| Crystal | Space group | Functional | Result | measured |
|---|---|---|---|---|
| potassium hexafluoromanganate | P6₃mc, #186 | r2SCAN+U shifted to the HSE06 gap | refractive index extrapolated to infinite wavelength 1.54; high-frequency dielectric constant 2.38; index of refraction at 589 nm 1.56; double refraction at long wavelengths 0.009; birefringence at a wavelength of 589 nm 0.010; V-number 43 | - |
| KCuTiSe₂S | P2₁/m, #11 | r2SCAN shifted to the HSE06 gap | refractive index extrapolated to infinite wavelength 3.08; high-frequency dielectric constant 9.48; index of refraction at 589 nm 3.76; double refraction at long wavelengths 0.788; birefringence at a wavelength of 589 nm 1.739; direct absorption onset at α = 1 μm⁻¹ 0.78 eV | - |
| ScV(PO4)2 | C2/m | r2SCAN+U shifted to the HSE06 gap | refractive index extrapolated to infinite wavelength 1.78; high-frequency dielectric constant 3.17; index of refraction at 589 nm 1.80; double refraction at long wavelengths 0.127; birefringence at a wavelength of 589 nm 0.142; V-number 44 | - |
| Cu₂MgCr₄S₈ | R3̄m, #166 | r2SCAN shifted to the HSE06 gap | refractive index extrapolated to infinite wavelength 3.00; high-frequency dielectric constant 8.98; index of refraction at 589 nm 3.57; double refraction at long wavelengths 0.008; birefringence at a wavelength of 589 nm 0.119; direct absorption onset at α = 1 μm⁻¹ 1.67 eV | - |
| LuPO4 | I41/a | r2SCAN shifted to the HSE06 gap | refractive index extrapolated to infinite wavelength 1.82; high-frequency dielectric constant 3.32; index of refraction at 589 nm 1.84; double refraction at long wavelengths 0.014; birefringence at a wavelength of 589 nm 0.015; V-number 77 | LuPO4 (I41/amd): refractive index 1.675 (at 589 nm, in the basal plane) |
| lithium orthoantimonate | P2/c, #13 | r2SCAN shifted to the HSE06 gap | refractive index extrapolated to infinite wavelength 1.79; high-frequency dielectric constant 3.20; index of refraction at 589 nm 1.81; double refraction at long wavelengths 0.037; birefringence at a wavelength of 589 nm 0.039; V-number 48 | - |
| K₂Ni(CO₃)(PO₄) | P2₁/m, #11 | r2SCAN+U shifted to the HSE06 gap | refractive index extrapolated to infinite wavelength 1.88; high-frequency dielectric constant 3.53; index of refraction at 589 nm 2.49; double refraction at long wavelengths 0.485; birefringence at a wavelength of 589 nm 1.582; direct absorption onset at α = 1 μm⁻¹ 1.50 eV | - |
| FrCl₅ | C2/m, #12 | r2SCAN+rVV10 shifted to the HSE06 gap | refractive index extrapolated to infinite wavelength 2.02; high-frequency dielectric constant 4.09; index of refraction at 589 nm 2.15; double refraction at long wavelengths 0.762; birefringence at a wavelength of 589 nm 0.976; V-number 9.5 | - |